Calculated properties

Ga in Fm-3m | DFT (r2SCAN) | cell volume V (4 atoms) 71.96 Å³
La6SnP4 in Cmcm, orthorhombic | r2SCAN+rVV10 | volume of the unit cell (44 atoms) 1323 Å³
Nb2Mn3Fe in C2, monoclinic | DFT (r2SCAN) | unit cell volume (12 atoms) 170.6 Å³
ZrHf3Si4 in Pm | PET-OMat-S (machine-learned potential) | cell volume 138.4 Å³ | number of atoms in the cell 8 | volume per atom 17.30 Å³
Ti2O3(SO4) in C2/m, monoclinic | hybrid DFT (HSE06) | conventional cell volume (Z = 4) 546.4 Å³ | volume per atom 13.66 Å³
NaCaC2 in Imm2, orthorhombic | DFT (r2SCAN) | unit cell volume (Z = 2) 139.6 Å³
CsRbTeF6 in P3, trigonal | vdW-DF3-opt1 (remark: doubtful: it relaxed to a cell whose proportions differ from the given one's by over 8%) | volume of the unit cell (9 atoms) 164.9 Å³
Cd5MgS4Se2 in P-3m1, trigonal | PET-OMAD-S (machine-learned potential) | unit cell volume (12 atoms) 242.6 Å³ | volume per atom 20.21 Å³
wurtzite CdTe in P63mc | DFT-PBEsol | unit cell volume (4 atoms) 136.9 Å³
ZrSiO4 in P-4m2, tetragonal | DFT-PBEsol | conventional cell volume 60.08 Å³ | number of formula units Z 1 | volume per atom 10.01 Å³
BiGaO3 in Cmc21, orthorhombic | DFT (r2SCAN) | cell volume V (Z = 4) 260.2 Å³
AuTe2Cl in Cmcm, orthorhombic | r2SCAN+rVV10 | cell volume V 432.8 Å³ | number of formula units Z 4